Formula  Symmetry  Case  Method  E_f(q = 0, EF = E_VBM) [eV]  E_f(q = -1, EF = E_VBM) [eV]
BaCuTe3Y  Cmcm  N_Te center, 4c site (0, 0.93, 0.25), most favorable growth conditions for this defect  r2SCAN+rVV10 with HSE06 band edges  2.71  2.73